Simulation summary

1. orthorhombic TiVMo$_{3}$ [#63]: r2SCAN meta-GGA unscreened free-electron (Drude) plasma energy 5.70 eV, lowest unscreened intraband plasma energy over electric-field directions 4.66 eV, lowest plasmon excitation energy 11.07 eV, −Re(ε)/Im(ε) at a wavelength of 633 nm 0.15, solar absorptance at zero transmittance 32 %, daylight transmittance of a 10 nm film 14 %
2. bismuthinite (Bi$_{2}$S$_{3}$), n-type carriers: HSE06 + spin-orbit coupling S (600 K, doping 1e+18 cm⁻³) -552 μV/K, S (600 K, doping 1e+19 cm⁻³) -354 μV/K, S (600 K, doping 1e+20 cm⁻³) -164 μV/K, S (600 K, doping 1e+21 cm⁻³) -43 μV/K
3. hexagonal Ru$_{6}$CuP$_{4}$ [#187]: r2SCAN meta-GGA principal EFG component V$_{zz}$ at the Cu site 1.78 ×10²¹ V/m², Cu-site field-gradient asymmetry parameter 0.00, magnitude of C$_{Q}$(Cu) 9.45 MHz, maximum copper nuclear quadrupole resonance (NQR) frequency 4.72 MHz
4. monoclinic Pd$_{6}$Zn$_{2}$Bi [#12]: r2SCAN meta-GGA principal EFG component V$_{zz}$ at the Zn site 4.34 ×10²¹ V/m², Zn-site field-gradient asymmetry parameter 0.52, magnitude of C$_{Q}$(Zn) 12.8 MHz, maximum zinc nuclear quadrupole resonance (NQR) frequency 3.67 MHz, principal EFG component V$_{zz}$ at the Bi site -25.4 ×10²¹ V/m², Bi-site field-gradient asymmetry parameter 0.95
5. Ta3Fe8Ga [P3m1], double counting: fixed, bands: pbesol, kelvin: 300: PBEsol+DMFT at 300 K with a fixed double counting magnetic-ion share of the DMFT DOS at the gap edge where that share is smaller (0 if gapless or if a wide band sets the gap) 0.00 %
6. orthorhombic TaNbNi [#46]: r2SCAN meta-GGA principal EFG component V$_{zz}$ at the Ta site -11.9 ×10²¹ V/m², Ta-site field-gradient asymmetry parameter 0.59, magnitude of C$_{Q}$(Ta) 911 MHz, maximum tantalum nuclear quadrupole resonance (NQR) frequency 188 MHz, principal EFG component V$_{zz}$ at the Nb site -4.13 ×10²¹ V/m², Nb-site field-gradient asymmetry parameter 0.65
7. tetragonal Mg$_{3}$InGa$_{2}$ [#123]: r2SCAN meta-GGA unscreened free-electron (Drude) plasma energy 9.48 eV, lowest unscreened intraband plasma energy over electric-field directions 8.88 eV, lowest plasmon excitation energy 12.51 eV, −Re(ε)/Im(ε) at a wavelength of 633 nm 0.44, solar absorptance at zero transmittance 16 %, daylight transmittance of a 10 nm film 15 %
8. monoclinic LiLaSnTe$_{3}$ [#11]: r²SCAN+rVV10 average Bader volume per Li atom 3.9 Å³, average Bader volume per La atom 24.3 Å³, average Bader volume per Sn atom 25.5 Å³, average Bader volume per Te atom 45.3 Å³
9. monoclinic LaCuTeSe [#14]: r²SCAN+rVV10 hull distance 0.0 meV per atom, cohesive energy per atom 4.81 eV per atom, crystallographic density D$_{x}$ 6.86 g/cc, formation energy with SOC -1.414 eV per atom
10. Rb3CuMn2Br9 [P-3m1]: r²SCAN+U+rVV10 average Bader volume per Rb atom 28.3 Å³, average Bader volume per Cu atom 11.7 Å³, average Bader volume per Mn atom 11.7 Å³, average Bader volume per Br atom 34.6 Å³
11. half-Heusler TiNiSi: DFT (PBEsol) average electron effective mass 0.85 mₑ
12. V3Se3S [P21/m]: r2SCAN meta-GGA mean atomic volume 20.8 A^3/atom
13. MnCu [P4/mmm], on the lattice of MnPd: PBEsol+DMFT largest long-lived d-shell local moment in the paramagnetic state 3.829 μ_B, largest instantaneous d-shell moment m$_{inst}$ 3.913 μ_B
14. CuHPO3·2H2O [P212121]: r2SCAN meta-GGA hull distance 114 meV per atom, cohesive energy per atom 3.99 eV per atom, crystallographic density D$_{x}$ 2.73 g/cc
15. orthorhombic KY(CN$_{2}$)$_{2}$ [#60]: r2SCAN meta-GGA principal EFG component V$_{zz}$ at the C site -4.06 ×10²¹ V/m², C-site field-gradient asymmetry parameter 0.04
16. monoclinic Ti$_{4}$Ir$_{2}$Pt$_{3}$ [#12]: r2SCAN meta-GGA nearest-neighbour bond length d(Ti–Pt) 2.63 Å, nearest-neighbour bond length d(Ti–Ir) 2.66 Å
17. Tb2SnI2 [R-3m]: r²SCAN+rVV10 (remark: 4f levels left out) hull distance 0.0 meV per atom, crystallographic density D$_{x}$ 6.55 g/cc, formation energy with SOC -1.307 eV per atom
18. Ag4Zn2Ga [Cmmm]: r2SCAN meta-GGA width of the energy range where the principal components of Re ε differ in sign 0.00 eV, mean interband ε″ (800–2500 nm) 37
19. monoclinic TaNbPt$_{2}$Au$_{8}$ [#12]: HISS mean atomic volume 16.9 A^3/atom
20. tetragonal BaGa$_{2}$Ge$_{2}$ [#139]: PET-OMat-S (machine-learned potential) Voigt–Reuss–Hill shear modulus 11.60 GPa, Young's modulus (Voigt–Reuss–Hill average) 32.08 GPa, elastic stiffness coefficient c$_{11}$ 54.97 GPa, elastic stiffness coefficient c$_{12}$ 37.06 GPa, elastic stiffness coefficient c$_{13}$ 40.81 GPa, elastic stiffness coefficient c$_{33}$ 67.50 GPa
21. ZnO, substitutional Cu on the Zn site neighboring interstitial Zn: r2SCAN meta-GGA (remark: Cu_Zn–Zn_i(+2) has rearranged away from the named sites) pairing energy for Cu$_\text{Zn}^{0}$ + Zn$_\text{i}^{2+}$ → (Cu$_\text{Zn}$-Zn$_\text{i}$)$^{2+}$ (> 0 is attractive) 0.71 eV
22. La2IrPdGe4 [Amm2]: r2SCAN meta-GGA 5d orbital population per La atom (occupied states) 2.1, centre of gravity of the occupied La 5d states with respect to the Fermi energy -2.47 eV, 4f orbital population per La atom (occupied states) 0.2, centre of gravity of the occupied La 4f states with respect to the Fermi energy -1.75 eV, 5d orbital population per Ir atom (occupied states) 8.0, centre of gravity of the occupied Ir 5d states with respect to the Fermi energy -2.96 eV
23. GaAs(111)A [F$\bar{4}$3m] on top of SnSe(100) [Pnma], lattice match 2: r²SCAN+rVV10 W$_{sep}$ 0.529 J m⁻², shortest nearest-neighbour distance across the interface 2.67 Å, dipole-induced potential shift at the interface 0.0438 eV
24. Sc4BiSbSe2 [P2/m]: r2SCAN meta-GGA reflectance dip wavelength 630 nm, reflectance at the dip 35 %